First-principles data

Calculations on beta-Mg3As2 [P-3m1] with DFT-r2SCAN yield an energy above the convex hull of 31 meV atom⁻¹, a cohesive energy Ec of 2.94 eV/atom and a ρ of 3.49 g/cc. As measured, Mg3As2 (cubic, Ia-3) has a density of 3.148 g/cm³ (298 K).

Calculations on Na8TiP4 [Fd-3m] with DFT-r2SCAN yield an energy above the convex hull of 0.0 meV atom⁻¹, a cohesive energy Ec of 2.71 eV/atom and a ρ of 1.97 g/cc.

Calculations on Hg2CdO2(SO4) [P-1] with DFT-r2SCAN yield an energy above the convex hull of 0.0 meV atom⁻¹, a cohesive energy Ec of 3.31 eV/atom, a ρ of 7.21 g/cc and an energy of formation including the spin-orbit interaction of -1.112 eV/atom.

With r2SCAN+rVV10, we obtain for tetragonal CuBaPS4 [No. 82] an energy above the convex hull of 128 meV atom⁻¹, a cohesive energy Ec of 4.13 eV/atom and a ρ of 3.33 g/cc.

With DFT-r2SCAN, we obtain for monoclinic Gd5O10Se2Cl3 [No. 12] an energy above the convex hull of 0.0 meV atom⁻¹, a cohesive energy Ec of 5.65 eV/atom and a ρ of 6.00 g/cc.

With r2SCAN+U, we obtain for CaLa2Cr2Ti2O12 [C2] an energy above the convex hull of 97 meV atom⁻¹ and a ρ of 5.30 g/cc.

Calculations on monoclinic Bi2CeRb3S6 [No. 12] with r2SCAN+rVV10 yield an energy above the convex hull of 0.0 meV atom⁻¹, a cohesive energy Ec of 3.87 eV/atom, a ρ of 4.84 g/cc and an energy of formation including the spin-orbit interaction of -1.276 eV/atom.

With r2SCAN+rVV10, we obtain for trigonal NpInNaCl6 [No. 163] an energy above the convex hull of 118 meV atom⁻¹, a cohesive energy Ec of 3.77 eV/atom, a ρ of 3.54 g/cc and an energy of formation including the spin-orbit interaction of -1.920 eV/atom.

With DFT-r2SCAN, we obtain for trigonal IrRuF6 [No. 149] an energy above the convex hull of 34 meV atom⁻¹, a cohesive energy Ec of 4.02 eV/atom, a ρ of 7.15 g/cc and an energy of formation including the spin-orbit interaction of -1.700 eV/atom.

With DFT-r2SCAN, we obtain for rhombohedral CrAgS2 [No. 166] an energy above the convex hull of 0.0 meV atom⁻¹, a cohesive energy Ec of 3.81 eV/atom and a ρ of 4.75 g/cc.

Calculations on tetragonal PaCrGe2O8 [No. 119] with r2SCAN+U yield an energy above the convex hull of 216 meV atom⁻¹, a ρ of 6.34 g/cc and an energy of formation including the spin-orbit interaction of -2.403 eV/atom.

With DFT-r2SCAN, we obtain for Y2VO4(PO4) [I-4m2] an energy above the convex hull of 6 meV atom⁻¹, a cohesive energy Ec of 6.54 eV/atom and a ρ of 4.23 g/cc.

With r2SCAN+U, we obtain for orthorhombic Mo2NiK2O8 [No. 64] an energy above the convex hull of 4 meV atom⁻¹ and a ρ of 3.46 g/cc.

Calculations on orthorhombic Al2Ca5Ge2N8 [No. 60] with DFT-r2SCAN yield an energy above the convex hull of 0.0 meV atom⁻¹, a cohesive energy Ec of 4.85 eV/atom and a ρ of 3.72 g/cc.

Calculations on rhombohedral TlCmTe2 [No. 166] with r2SCAN+rVV10 yield an energy above the convex hull of 0.0 meV atom⁻¹, a cohesive energy Ec of 4.03 eV/atom, a ρ of 8.34 g/cc, a total moment μ_tot of 0.00 μB per formula unit and an energy of formation including the spin-orbit interaction of -1.101 eV/atom.

With r2SCAN+U, we obtain for Ga3Pu(BO3)4 [C2] an energy above the convex hull of 7 meV atom⁻¹ and a ρ of 5.83 g/cc.

With DFT-r2SCAN, we obtain for orthorhombic ScAg2AsSe4 [No. 74] an energy above the convex hull of 62 meV atom⁻¹, a cohesive energy Ec of 3.50 eV/atom and a ρ of 6.23 g/cc.

Calculations on monoclinic Be2RbP3O10 [No. 15] with DFT-r2SCAN yield an energy above the convex hull of 0.0 meV atom⁻¹, a cohesive energy Ec of 5.55 eV/atom and a ρ of 2.80 g/cc.

Calculations on monoclinic SnLaRbSe3 [No. 11] with r2SCAN+rVV10 yield an energy above the convex hull of 49 meV atom⁻¹, a cohesive energy Ec of 4.27 eV/atom, a ρ of 4.59 g/cc and an energy of formation including the spin-orbit interaction of -1.500 eV/atom.

Calculations on triclinic ScKGe2Br8 [No. 2] with r2SCAN+rVV10 yield an energy above the convex hull of 52 meV atom⁻¹, a cohesive energy Ec of 3.32 eV/atom and a ρ of 3.87 g/cc.

Calculations on monoclinic CuK2Si4O10 [No. 11] with r2SCAN+U yield an energy above the convex hull of 0.0 meV atom⁻¹ and a ρ of 2.86 g/cc. Experiment gives CuK2Si4O10 (P21/m) a density of 2.86 g/cm³ (single crystal, measured density).

With r2SCAN+rVV10, we obtain for AgPbInCl6 [P-31c] an energy above the convex hull of 31 meV atom⁻¹, a cohesive energy Ec of 3.12 eV/atom, a ρ of 4.43 g/cc and an energy of formation including the spin-orbit interaction of -1.219 eV/atom.

Calculations on Rb2TiBr4F2 [I4/mmm] with r2SCAN+rVV10 yield an energy above the convex hull of 34 meV atom⁻¹, a cohesive energy Ec of 3.89 eV/atom and a ρ of 3.77 g/cc.

With r2SCAN+rVV10, we obtain for Sr2CeHfAs4 [P2/m] an energy above the convex hull of 14 meV atom⁻¹, a cohesive energy Ec of 4.81 eV/atom, a ρ of 6.26 g/cc and an energy of formation including the spin-orbit interaction of -1.416 eV/atom.